Task: estimate the r2SCAN+rVV10 result for the (10-14) surface of Bi3Sb in R3m.
Answer: surface energy 0.43 J/m2

Q: What does r2SCAN give for the (21-31) facet of Lu3Ni2Ga4 in P-6, hexagonal (no spin)?
A: The surface energy is 1.54 J/m2.

Q: What does r2SCAN+rVV10 give for the (211) surface of chalcopyrite AgGaS2 in I-42d?
A: The surface energy is 0.71 J/m2.

Task: estimate the r2SCAN result for the (001) surface of Ca3(PO4)2 in P21/c.
Answer: surface energy 0.51 J/m2

Q: What does r2SCAN+rVV10 give for the (102) facet of CuHg2BSe4 in I-42m, tetragonal?
A: The surface energy is 0.32 J/m2.

Task: estimate the r2SCAN result for the (001) facet of Nb2NiP in P2_1/m, monoclinic (no spin).
Answer: surface energy 2.73 J/m2

Q: What does r2SCAN give for the (11-23) surface of Sc2Tc3Ru in P63/mmc?
A: The surface energy is 2.50 J/m2.

Q: What does r2SCAN give for the (101) facet of Mn2Ni in I4/mmm, tetragonal?
A: The surface energy is 1.96 J/m2.

Task: estimate the r2SCAN+rVV10 result for the (111) facet of PbPo2 in I4/mcm, tetragonal.
Answer: surface energy 0.37 J/m2

Q: What does r2SCAN give for the (100) facet of orthorhombic distrontium germanide (outermost layer Sr, subsurface Sr and 2 Ge)?
A: The surface energy is 0.62 J/m2.

Q: What does r2SCAN+rVV10 give for the (102) facet of HgGeS in P2_1/m, monoclinic?
A: The surface energy is 0.28 J/m2.

Q: What does r2SCAN give for the (111) facet of Er2RuIr in Fm-3m, cubic?
A: The surface energy is 1.95 J/m2.

Q: What does r2SCAN+rVV10 give for the (101) surface of PbMo3Te3 in Imma?
A: The surface energy is 0.33 J/m2.

Task: estimate the r2SCAN result for the (310) facet of GdTb(PO4)2 in I-4m2, tetragonal.
Answer: surface energy 0.95 J/m2

Q: What does r2SCAN+rVV10 give for the (001) surface of PbAl9P9Te2S36 in P1?
A: The surface energy is 0.14 J/m2.

Task: estimate the r2SCAN result for the (11-21) facet of SrZn4Ge in P-6m2, hexagonal.
Answer: surface energy 0.67 J/m2

Task: estimate the r2SCAN result for the (110) facet of La3Lu5Pd4 in P4/mmm, tetragonal.
Answer: surface energy 1.00 J/m2

Task: estimate the HSE06 result for the (11-20) facet of wurtzite magnesium sulfide in P6_3mc, hexagonal (18.1 Å film).
Answer: surface energy 0.59 J/m2

Task: estimate the r2SCAN result for the (0001) surface of Gd2Os3Al in P63/mmc.
Answer: surface energy 1.61 J/m2

Task: estimate the EAM (force field) result for the (001) facet of Pt7Ag5 in C2/m, monoclinic (13.7 Å film).
Answer: surface energy 2.21 J/m2

Q: What does r2SCAN give for the (110) facet of LiMgPt2 in Fm-3m, cubic?
A: The surface energy is 1.48 J/m2.

Task: estimate the r2SCAN result for the (001) facet of LuYO2(O2) in Cm, monoclinic.
Answer: surface energy 1.13 J/m2

Q: What does r2SCAN give for the (0001) facet of Ti6Ga2N in P-3m1, trigonal?
A: The surface energy is 2.00 J/m2.

Q: What does r2SCAN+rVV10 give for the (211) facet of Ga2SiTe in I-42d, tetragonal?
A: The surface energy is 0.84 J/m2.